DFT results

At the r2SCAN meta-GGA level, HgInPSe (R3m) shows an incompressibility of 59 GPa.

At the r2SCAN+U level, V3Zn2O8 (P6_3mc) shows an incompressibility of 163 GPa.

At the r2SCAN meta-GGA level, Ti4PbC3 (P63/mmc) shows an incompressibility of 175 GPa.

According to r2SCAN meta-GGA, VNi3Se4 (P-43m) has an incompressibility of 43 GPa.

According to r2SCAN meta-GGA, PuSrCs2O6 (Fm-3m) has an incompressibility of 67 GPa.

According to r2SCAN meta-GGA, HgSrK2SbAs (Pmc2_1) has an incompressibility of 24 GPa.

At the r2SCAN+U level, MgV4O20P4 (P-1) shows an incompressibility of 107 GPa.

According to r2SCAN+rVV10, Y3IrTe2 (Immm) has an incompressibility of 70 GPa.